First-principles data

Crystal	Space group	Theory	Result
Fe3Co3Ge2	Pmmm	r2SCAN	average Bader volume per Fe atom 10.7 Å3; average Bader volume per Co atom 11.4 Å3; average Bader volume per Ge atom 13.3 Å3
C28H34N4	P-1	r2SCAN+rVV10	average Bader volume per C atom 9.6 Å3; average Bader volume per H atom 6.8 Å3; average Bader volume per N atom 13.2 Å3
C26H20Mn2N4O12P2	P-1	r2SCAN+rVV10	average Bader volume per N atom 14.3 Å3; average Bader volume per H atom 5.4 Å3; average Bader volume per Mn atom 10.4 Å3; average Bader volume per C atom 9.7 Å3; average Bader volume per P atom 2.9 Å3; average Bader volume per O atom 17.2 Å3
SrCa2AsCl3	P4/mmm	r2SCAN+rVV10	average Bader volume per Sr atom 18.2 Å3; average Bader volume per Ca atom 14.4 Å3; average Bader volume per As atom 42.7 Å3; average Bader volume per Cl atom 35.6 Å3
MgV4S8	R-3m	r2SCAN	average Bader volume per Mg atom 5.7 Å3; average Bader volume per V atom 9.0 Å3; average Bader volume per S atom 24.8 Å3
RbCd3Br7	C2/m	r2SCAN+rVV10	average Bader volume per Rb atom 29.1 Å3; average Bader volume per Cd atom 18.3 Å3; average Bader volume per Br atom 35.2 Å3
Rb2LaNb2O7Cl	P4/mmm	r2SCAN	average Bader volume per Rb atom 27.1 Å3; average Bader volume per La atom 17.3 Å3; average Bader volume per Nb atom 9.3 Å3; average Bader volume per O atom 14.9 Å3; average Bader volume per Cl atom 33.4 Å3
Ca2Rh5InGe2	P4/mbm	r2SCAN	average Bader volume per Ca atom 12.4 Å3; average Bader volume per Rh atom 20.2 Å3; average Bader volume per In atom 17.9 Å3; average Bader volume per Ge atom 13.6 Å3
RhPtGe2	Pmn21	r2SCAN	average Bader volume per Rh atom 16.5 Å3; average Bader volume per Pt atom 19.1 Å3; average Bader volume per Ge atom 13.6 Å3
Fe2AsP3	Pm	r2SCAN	average Bader volume per Fe atom 9.8 Å3; average Bader volume per As atom 15.6 Å3; average Bader volume per P atom 14.6 Å3
Sc4NiPt5	C2/m	r2SCAN	average Bader volume per Sc atom 10.3 Å3; average Bader volume per Ni atom 13.1 Å3; average Bader volume per Pt atom 23.7 Å3
V5CP2	Pbam	r2SCAN	average Bader volume per V atom 9.6 Å3; average Bader volume per C atom 11.0 Å3; average Bader volume per P atom 16.8 Å3